Calculated properties

r2SCAN+D3(BJ) run on N2SeS2O2 (C2/c) finished: minimum distance from Se to its nearest neighbors = 1.814 angstrom, longest Se bond length in the first coordination shell = 1.814 angstrom